Calculated properties

Formula, Space group, Theory, Result
Er5Co2Te2, Cmcm, r2SCAN, mean Bader basin volume (Er) 19.3 Å³; mean Bader basin volume (Co) 22.1 Å³; mean Bader basin volume (Te) 37.7 Å³
Ag1 Au2 Sc3, P-3m1, r2SCAN, mean Bader basin volume (Sc) 11.3 Å³; mean Bader basin volume (Ag) 24.6 Å³; mean Bader basin volume (Au) 29.3 Å³
Ga1 In1 Rh2, P4/mmm, r2SCAN, mean Bader basin volume (Rh) 17.0 Å³; mean Bader basin volume (In) 15.0 Å³; mean Bader basin volume (Ga) 10.9 Å³
CoHfF6, C2/m, r2SCAN+U+rVV10, mean Bader basin volume (Co) 9.4 Å³; mean Bader basin volume (Hf) 9.8 Å³; mean Bader basin volume (F) 14.2 Å³
NiV(BO3)2, P-1, r2SCAN+U, mean Bader basin volume (Ni) 8.7 Å³; mean Bader basin volume (V) 6.8 Å³; mean Bader basin volume (B) 1.4 Å³; mean Bader basin volume (O) 11.5 Å³
O2 Rb1 Y1, R-3m, r2SCAN, mean Bader basin volume (Rb) 22.9 Å³; mean Bader basin volume (Y) 12.9 Å³; mean Bader basin volume (O) 16.3 Å³
LaIn2AlS6, C2/c, r2SCAN+rVV10, mean Bader basin volume (La) 21.2 Å³; mean Bader basin volume (In) 18.8 Å³; mean Bader basin volume (Al) 5.4 Å³; mean Bader basin volume (S) 30.9 Å³
BaCaMgSbAs, Cmc21, r2SCAN+rVV10, mean Bader basin volume (Ba) 30.1 Å³; mean Bader basin volume (Ca) 14.9 Å³; mean Bader basin volume (Mg) 7.4 Å³; mean Bader basin volume (Sb) 56.2 Å³; mean Bader basin volume (As) 43.6 Å³